Calculated properties

[r²SCAN] CuMg3Pt12 in No. 123: theoretical Eg = 0.00 eV
[r²SCAN+rVV10] Bi4F3IOTe3 in No. 8: ΔHf = -1.15 eV per atom
[r²SCAN] NiSn6Tm2 in No. 65: unscreened plasma frequency = 4.7 eV, root-mean-square Fermi velocity = 0.81 ×10⁶ m/s, spin-summed density of states at the Fermi energy = 0.30 per eV per atom, electron-phonon coupling parameter λep = 0.31, transport electron-phonon coupling constant = 0.32, phonon energy at which the cumulative transport electron-phonon coupling reaches half its total = 13 meV
[r²SCAN+U] CsF5U in No. 74: net spin moment = 0.00 μB per atom
[r²SCAN with HSE06 band edges] Sr3W2O9 in C2/c, interstitial H: emission FWHM at 300 K for hole capture in charge state 0 = 0.68 eV
[r²SCAN] Sc6BiAs2Te3 in C2/m: reflectance dip wavelength = 580 nm, R at the reflectance dip = 33 %
[r²SCAN] Ba4O5Sr in No. 87: r2SCAN electron-phonon coupling constant λ at a doping of 0.1 electrons per atom = 0.29, α²F-weighted log-average phonon energy from r2SCAN with 0.1 excess electrons per atom = 20.2 meV, anisotropic Tc at a doping of 0.1 electrons per atom (r2SCAN) = 0.0 K, r2SCAN superconducting Tc for n-type doping of 0.1 electrons/atom = 0.0 K
[DD-RSH-CAM] lithium peroxide in No. 12, F dopant on an O site (remark: further charges may be stable): (1−/0) level relative to the valence band maximum = 4.16 eV, (1−/0) level's depth below the conduction band minimum = 3.90 eV
[r²SCAN] Ga2La2Pt3 in No. 63: theoretical Eg = 0.00 eV
[r²SCAN+rVV10 with HSE06 band edges] P-3m1 La2O3(0001) on top of Fm-3m CdF2(111): hole barrier from La2O3 into CdF2 = 1.77 eV, electron barrier from CdF2 into La2O3 = 1.82 eV
[r²SCAN] ZrPt5Sb in P4/mmm: product of resistivity and electron mean free path along the least favourable axis = 26.1 ×10⁻¹⁶ Ω m²
[HSE] AgCuIn2Se4 in I-4: average volume per atom = 26.5 Å^3/atom